Task: estimate the r2SCAN meta-GGA result for orthorhombic MoBi$_2$O$_6$ in Cmce, no. 64.
Answer: quadrupole coupling size (Mo) 7.75 MHz and highest NQR line (Mo) 2.31 MHz

Q: What does r2SCAN meta-GGA give for orthorhombic ZrGd$_2$O$_5$ in Cmcm, no. 63?
A: The quadrupole coupling size (Zr) is 36.4 MHz and the highest NQR line (Zr) is 9.63 MHz.